Simulation summary

| formula | space group | case | functional | remark | result |
|---|---|---|---|---|---|
| BeGeP2 | I-42d | atoms: as cut | G₀W₀@r²SCAN | - | theoretical electronic energy gap E_g in the G0W0 approximation 1.80 eV |
| (11-20)-oriented strontium digermanide surface | R-3m | 6.2 Å thick layer | r²SCAN | - | avg. NN distance r_NN 2.695 Å; film thickness t from the outermost nuclear positions 4.530 Å; minimum nearest-neighbour distance 2.469 Å |
| platinum telluride PtTe | P-3m1 | (0001) facet | r²SCAN+D4 | - | surface formation energy 0.19 J/m² |
| intermetallic NbMoCo | Fddd | - | r²SCAN | - | V/N 14.6 Å3/atom |
| TiAl3-type VPt3 | - | point defect Sb_V, sublattice concentration 1/8 | r²SCAN | doubtful | unit-cell parameter a 3.886 Å; c-axis lattice parameter 7.929 Å; mean dopant-site bond length (CN = 12) 2.826 Å; relative change in volume per atom 1.658 % |
| intermetallic La2Pt3Al4Sn | P-4m2 | - | r²SCAN | - | ΔE_f -1.04 eV atom⁻¹ |
| La3Rh2Cu2Ge2Si2 | Immm | - | r²SCAN | - | V_zz(Rh) -3.28 ×10²¹ V/m²; asymmetry parameter η of the Rh EFG tensor 0.20; V_zz(Cu) 6.53 ×10²¹ V/m²; asymmetry parameter η of the Cu EFG tensor 0.11; Cu quadrupolar coupling constant C_Q (absolute value) 34.7 MHz; max. NQR freq. (Cu) 17.4 MHz |
| alpha-Ga4GeO8 | - | - | r²SCAN | - | average linear CTE at 1000 K 6.6 ppm/K; average linear CTE at 1300 K 6.8 ppm/K |
| potassium sodium lanthanum fluoride K2NaLaF6 | I4/m | ε_biax = +0.75% in the (001) plane | HSE06 | - | electron effective mass 0.57 mₑ |
| Fe5Si | P-3m1 | +0.5% biaxial strain in the (0001) plane | LDA | - | net magnetization 1.45 μB per atom |
| manganese indium gallium oxide MnIn2GaO6 | P1 | - | r²SCAN+U | - | bulk modulus B_0 171 GPa |
| Ba3NiIr2O9 | P63/mmc | - | r²SCAN+U | - | density 8.10 g/cm³ |
| (1 0 0)-oriented intermetallic La2MgCu2 surface | P4/mbm | top layer a half-occupied layer of Mg, then Cu | r²SCAN | - | surface formation energy 1.02 J/m² |
| rubidium tin sulfide RbSnS3 | P-1 | - | r²SCAN+rVV10 | - | energy separation ΔE to the next valence band 0.37 eV |
| intermetallic TmAuIn | P-62m | - | r²SCAN | - | imaginary part of the interband dielectric function at 0.5 eV 11; imaginary part of the interband dielectric function at 0.75 eV 8.8; imaginary part of the interband dielectric function at 1 eV 26; imaginary part of the interband dielectric function at 1.25 eV 41; imaginary part of the interband dielectric function at 1.5 eV 41; imaginary part of the interband dielectric function at 2 eV 19 |
| Cu(SO4)2 | C2/m | - | r²SCAN+rVV10 | - | average volume of copper atoms by Bader partitioning 7.8 Å^3; average volume of sulfur atoms by Bader partitioning 3.7 Å^3; average volume of oxygen atoms by Bader partitioning 15.3 Å^3 |